r2SCAN meta-GGA predicts that B2 lanthanum monoarsenide has a unit-cell volume of 52.38 Å³ and a number of atoms in the cell of 2.
SevenNet-l3i5 (machine-learned potential) predicts that zinc monoxide has a volume of the conventional unit cell (Z = 2) of 49.66 Å³.
MS2 gives HfTeF2 (space group P4/mmm) a cell volume (Z = 1) of 93.85 Å³ and a volume per atom of 23.46 Å³.
LAK gives CdSiTeO6 (space group P312, trigonal) a unit cell volume (Z = 1) of 104.5 Å³.
r2SCANh gives La2ZrS5 (space group Pnma, orthorhombic) a unit-cell volume of 708.5 Å³ and a number of atoms in the cell of 32.
GGA-PBEsol gives BiGa2Al3As6 (space group P3m1, trigonal) a unit cell volume of 295.4 Å³, a number of atoms in the cell of 12 and a volume per atom of 24.62 Å³.
SevenNet-l3i5 (machine-learned potential) predicts that hexagonal molybdenum monophosphide has a volume of the unit cell of 29.20 Å³ and a number of atoms in the cell of 2.
DFT-LDA predicts that LuHf2Nb3In2 (space group P4/mmm, tetragonal) has a volume of the conventional unit cell (8 atoms) of 158.4 Å³.
rigid-ion Morse (force field) gives titanium(IV) oxide (space group P3_221, trigonal) a cell volume V of 172.7 Å³, a number of atoms in the cell of 9 and a volume per atom of 19.19 Å³.
r2SCAN+rVV10 gives hafnium triselenide (space group P2_1/m, monoclinic) a conventional cell volume of 188.9 Å³ and a number of atoms in the cell of 8.
r2SCAN meta-GGA predicts that In4AlAsSb4 (space group R3m) has a volume of the unit cell (hexagonal axes, 30 atoms) of 979.6 Å³.
r2SCAN meta-GGA gives Mg5Zr (space group P4/mmm, tetragonal) a volume of the unit cell of 133.8 Å³, a number of formula units Z of 1 and a volume per atom of 22.30 Å³.
MACE-MPA-0+D3(BJ) (machine-learned potential) gives PbZrO3 (space group Pnma) a unit-cell volume of 286.9 Å³, a number of formula units Z of 4 and a volume per atom of 14.35 Å³.
r2SCAN meta-GGA gives WMo8 (space group I4/mmm, tetragonal) a conventional cell volume (18 atoms) of 282.1 Å³.
r2SCAN meta-GGA gives Mg3In4Ga (space group I4/mmm, tetragonal) a cell volume (Z = 2) of 360.6 Å³ and a volume per atom of 22.54 Å³.
HSE06 hybrid DFT predicts that LiMoF4 (space group Cmmm, orthorhombic) has a unit cell volume (24 atoms) of 289.4 Å³ and a volume per atom of 12.06 Å³.